| formula | symmetry | method | remark | B/G | longitudinal speed of sound [km s⁻¹] | sound velocity vT (shear mode) [km s⁻¹] | mean sound speed [km s⁻¹] | Debye temperature [K] | amorphous limit of the lattice thermal conductivity [W/mK] |
|---|---|---|---|---|---|---|---|---|---|
| WTa3B4 | Pm | r2SCAN | metallic, and in good metals electrons carry most of the heat | 1.42 | 6.48 | 3.91 | 4.32 | 578 | 1.6 |
| IrCo5 | C2/m | r2SCAN | metallic, and in good metals electrons carry most of the heat | 2.36 | 5.45 | 2.83 | 3.17 | 416 | 1.2 |
| W2CuYBa4O12 | P4/mmm | r2SCAN | - | 2.10 | 5.42 | 2.92 | 3.26 | 399 | 1.1 |
| Sn2P2S6 | P21/c | r2SCAN | - | 1.59 | 3.26 | 1.91 | 2.12 | 218 | 0.47 |
| AuIrLa2 | R-3m | r2SCAN | metallic, and in good metals electrons carry most of the heat | 2.51 | 3.18 | 1.62 | 1.82 | 178 | 0.39 |
| FeK2P2S6 | P21/c | r2SCAN | - | 1.84 | 3.59 | 2.01 | 2.24 | 229 | 0.50 |
| C4H2F2N2O3 | P212121 | r²SCAN+rVV10 | - | 2.19 | 3.59 | 1.91 | 2.14 | 293 | 0.88 |
| Sr2InZrO6 | P21/c | r2SCAN | metallic, and in good metals electrons carry most of the heat | 2.30 | 6.10 | 3.20 | 3.58 | 441 | 1.2 |
| orthorhombic HgO | - | r²SCAN+rVV10 | - | 3.30 | 2.55 | 1.19 | 1.34 | 158 | 0.43 |
| Hf4Sb3 | I-43d | r2SCAN | metallic, and in good metals electrons carry most of the heat | 1.85 | 4.15 | 2.33 | 2.59 | 274 | 0.62 |
| Y3Pt4Zn4 | Immm | r2SCAN | metallic, and in good metals electrons carry most of the heat | 4.25 | 3.86 | 1.63 | 1.85 | 207 | 0.56 |
| NiKPO4 | Pna21 | r²SCAN+U | - | 2.03 | 5.47 | 2.99 | 3.33 | 411 | 1.1 |
| monoclinic YLiO2 | - | r2SCAN | - | 2.22 | 6.62 | 3.51 | 3.92 | 497 | 1.4 |
| SrRuVO6 | P3 | r2SCAN | - | 2.34 | 5.88 | 3.07 | 3.43 | 431 | 1.2 |
| Ca2PdPt3Al4 | P-4m2 | r2SCAN | metallic, and in good metals electrons carry most of the heat | 5.15 | 4.21 | 1.65 | 1.87 | 210 | 0.59 |
| In3AgCa2 | Pmm2 | r2SCAN | metallic, and in good metals electrons carry most of the heat | 1.50 | 3.87 | 2.30 | 2.55 | 257 | 0.54 |
| TiTa4Fe5 | P4/mmm | r2SCAN | metallic, and in good metals electrons carry most of the heat | 2.20 | 4.98 | 2.65 | 2.96 | 365 | 0.98 |
| In3VF6 | Pnnm | r²SCAN+U | - | 2.97 | 2.85 | 1.37 | 1.55 | 175 | 0.45 |
| NbSr5N4F2 | Amm2 | r2SCAN | - | 2.32 | 4.79 | 2.50 | 2.80 | 313 | 0.77 |
| Ru2MoV3 | Cmmm | r2SCAN | metallic, and in good metals electrons carry most of the heat | 2.21 | 6.77 | 3.60 | 4.02 | 501 | 1.4 |
| RhNiSrBa | R3m | r²SCAN+rVV10 | metallic, and in good metals electrons carry most of the heat | 2.83 | 2.67 | 1.31 | 1.47 | 138 | 0.29 |
| Ag6F5 | C2/m | r2SCAN | metallic, and in good metals electrons carry most of the heat | 5.07 | 3.56 | 1.40 | 1.59 | 195 | 0.60 |
| V2Ca3Si3O12 | P-1 | r²SCAN+U | - | 1.98 | 8.33 | 4.58 | 5.10 | 683 | 2.0 |
| Mo2Sm2C3 | C2/m | r2SCAN | metallic, and in good metals electrons carry most of the heat | 2.24 | 5.62 | 2.97 | 3.32 | 396 | 1.0 |